Computed values

According to r2SCAN + spin-orbit coupling, 3c-Fe7Se8 has a MAE per unit volume of -0.82 MJ/m³, a magneto-crystalline anisotropy energy E_MCA of -0.20 meV per magnetic atom and a μ₀M_spin of 0.17 T. When Fe7Se8 (NiAs type) is measured, the magnetic anisotropy constant is 0.25 MJ/m³. When Fe7Se8 (NiAs type, ordered vacancies) is measured, the saturation magnetisation is 0.0855 T (single crystal, 90 K, torque). According to r²SCAN, zircon-type erbium phosphate has a 1D u_rms(Er) at 298 K of 0.059 angstrom, a 1D u_rms(P) at 298 K of 0.058 angstrom and a 1D u_rms(O) at 298 K of 0.079 angstrom.